DFT results

Task: estimate the r2SCAN result for Zn2Al [I4/mmm].
Answer: volume of the unit cell (18 atoms) 268.4 Å³

Task: estimate the r2SCAN result for CaZn3Ta4N4O8 [P-42m, #111].
Answer: volume of the unit cell (Z = 1) 232.0 Å³ and volume per atom 11.60 Å³